First-principles data

Crystal & Symmetry & Functional & Permittivity at 633 nm (ε1) & Permittivity at 633 nm (ε2) \\
\hline
Y3Pd8Ag & #160 & r2SCAN & 1.8 & 22 \\
Hf4Cu2AsP & #6 & r2SCAN & 5.0 & 14 \\
antiperovskite Ho3InN & - & r2SCAN & 7.4 & 29 \\
Ga2GeBi & #122 & r2SCAN+rVV10 & 2.8 & 9.1 \\
Ca2Ag7Al12 & P-6 & r2SCAN & -8.3 & 28 \\
Ba3Zn2Ga9 & Immm & r2SCAN & -6.9 & 25 \\
Zr2NiAl3 & #194 & r2SCAN & 3.1 & 22 \\
Mg2Pd3Zn & #65 & r2SCAN & -8.8 & 10 \\
Y3SnS2 & #71 & r2SCAN & 5.2 & 8.6 \\
CsAuCl3 & #221 & r2SCAN+rVV10 & -0.52 & 0.63 \\
Y2Ir3Ge & #166 & r2SCAN & 1.5 & 22 \\
Ba2Au6InSi & #166 & r2SCAN & -8.4 & 14 \\
Ca4PtAg & P4/mmm & r2SCAN & -14 & 13 \\
Ba2Pt4SnSb3 & #115 & r2SCAN & -3.4 & 15 \\
LaMgCu4Al2 & #166 & r2SCAN & -2.9 & 12 \\
MgPdGa & #62 & r2SCAN & -12 & 16 \\
AcCu2GeSi & #107 & r2SCAN & 3.6 & 15 \\
Mg4InGa15 & #123 & r2SCAN & -49 & 21 \\
CeMg & #123 & r2SCAN & -3.2 & 16 \\
CuAu5Ga2 & #55 & r2SCAN & -16 & 20 \\
LuNiSi2 & #63 & r2SCAN & 6.3 & 15 \\
LaZn2Sn2 & #139 & r2SCAN & -7.4 & 25 \\
NaCl-type dysprosium phosphide & - & r2SCAN & 7.2 & 10 \\
Ti4In3 & #191 & r2SCAN & 0.17 & 19 \\